First-principles data

Formula  Space group  Case  Functional  Remark  Result  observed
Ra2VBr6  P2_1/c  -  r²SCAN+U+rVV10  -  mean atomic volume 33 Å³ per atom  -
KCoC4O4  C2/c  -  r²SCAN  -  K-site Vzz 1.72 ×10²¹ V/m²; EFG asymmetry (K) 0.65; unsigned quadrupole coupling constant (QCC) of K 2.51 MHz; highest ν_NQR(K) 1.34 MHz; Co-site Vzz 0.98 ×10²¹ V/m²; EFG asymmetry (Co) 0.54  -
CsNa2Be6(BO3)5  C2  -  GW (G₀W₀@r²SCAN)  -  calculated band gap Eg 7.9 eV  -
Ho2Mo2C3  C2/m  -  r²SCAN  -  product of resistivity and electron mean free path along the least favourable axis 42.6 ×10⁻¹⁶ Ω m²  -
Hf3Te4  C2/m  -  r²SCAN+rVV10  -  plasma energy 2.27 eV; root-mean-square Fermi velocity 3.60 ×10⁵ m/s; ρλ 36.9 ×10⁻¹⁶ Ω m²; smallest principal plasma frequency 1.56 eV; max. plasma freq. 2.62 eV; ρλ along the most favorable axis 27.9 ×10⁻¹⁶ Ω m²  -
Na3MoO4Cl  P4/nmm  temperature: 300 K  r²SCAN  -  lattice thermal conductivity 1.2 W m-1 K-1; lattice thermal conductivity κL for 100 nm grains 1.1 W m-1 K-1; lattice thermal diffusivity 0.59 mm²/s; isochoric heat capacity per unit volume 2.08 MJ/(m³ K)  -
NaIBr2  P6_3/mmc  -  vdW-DF3-opt1  -  mean atomic volume 35 Å³ per atom  -
a-ZrO2 with a crystalline Ta3NbN4 metal gate, interfacial oxygen 4.5 nm⁻²  -  -  r²SCAN  a learned potential made the glass; this method failed its lab check  WF_eff 4.456 eV  -
Mg2RhAu  P4/mmm  -  r²SCAN  -  Fermi-level DOS including spin-orbit effects 0.23 per eV per atom  -
BaSr2Te3  P-3m1  temperature: 600 K  r²SCAN+rVV10  -  50% thermal conductivity accumulation frequency at 100 nm grain size 58 cm-1; 90% thermal conductivity accumulation frequency at 100 nm grain size 90 cm-1  -
zinc blende SnGe  -  -  r²SCAN  -  mean atomic volume 29 Å³ per atom  -
wolframite-type GaTaO4  -  W substitutional on Ta  r²SCAN with HSE06 band edges  -  number of unpaired spins in charge state +1 0.00; number of unpaired spins in charge state 0 1; number of unpaired spins in charge state -2 1; number of unpaired spins in charge state -3 0.00  -
CsLiNi12Sb2O18  C2/m  -  r²SCAN+U  -  calculated density 5.77 g/cc; decomposition energy ΔEd (compound minus competing phases) 31 meV per atom  -
BaO(10-10)  P6_3/mmc  top layer BaO, then BaO, from the bulk band edges  HSE06  -  E_vac − E_CBM 0.2 eV  BaO (Fm-3m): surface electron affinity = 1 eV
Ba2Pd6AgGe  C2/m  -  r²SCAN  -  abs. cross section per particle volume (small sphere in water, 400–700 nm) 17 μm²/μm³; abs. cross section per particle volume (small sphere in water, 700–1350 nm) 5.7 μm²/μm³  -
Sr5Te4Se  I4/mmm  electrons  HSE06+SOC  -  Seebeck coefficient α for a doping density of 1e+18/cm³ at 900 K -620 μV K⁻¹; Seebeck coefficient α for a doping density of 1e+19/cm³ at 900 K -422 μV K⁻¹; Seebeck coefficient α for a doping density of 1e+20/cm³ at 900 K -231 μV K⁻¹; Seebeck coefficient α for a doping density of 1e+21/cm³ at 900 K -79 μV K⁻¹  -
BaSrCa2Pd  P4/mmm  -  r²SCAN  -  bare intraband plasma frequency ħω_p 2.92 eV; minimum unscreened ħω_p over polarizations 2.86 eV; first (lowest) plasmon energy 5.24 eV; localised surface plasmon Q factor (−ε1/ε2) for 633 nm light 0.87; solar-weighted absorptance of an optically thick sample 39 %; visible light transmission (VLT) through a 10 nm film 53 %  -
W2TeSe3  P-6m2  -  r²SCAN+rVV10  -  me* (∥ ab) 0.35 m₀; electron effective mass along c 4.0 m₀  -
MnF2(101) (P4_2/mnm) grown on NiF2(100) (P4_2/mnm)  -  -  r²SCAN+rVV10 with HSE06 band edges  -  valence band discontinuity ΔEv (positive if higher in MnF2) 1.20 eV; conduction band discontinuity ΔEc (positive if higher in MnF2) 0.0314 eV  -
Y6Zn23  Fm-3m  -  r²SCAN  -  interstitial electron count per f.u. 0.43  -
Zr6RhBi  Pm-3  -  r²SCAN  -  abs. cross section per particle volume (small sphere in water, 400–700 nm) 17 μm²/μm³; abs. cross section per particle volume (small sphere in water, 700–1350 nm) 2.8 μm²/μm³  -
Li6ZnI8  Fm-3m  -  r²SCAN+rVV10  -  enthalpy of formation -1.2 eV atom⁻¹  -
YH2 on ZnO(10-10)  -  -  r²SCAN  -  interface energy -4.31 J/m2  -
NiAl2Si  Pnma  -  r²SCAN  -  DOS(EF) 0.23 per eV per atom  -